DFT results

monoclinic YAuTe2 in Cm; r2SCAN+rVV10; band centre from the valence band top (filled shells, Te 5p): -2.76 eV
monoclinic Tl3Nd2YTe6 in C2/m; r2SCAN+rVV10; band centre from the valence band top (filled shells, Te 5s): -11.12 eV; electrons per atom (filled shells, Te 5p): 4.5; band centre from the valence band top (filled shells, Te 5p): -2.60 eV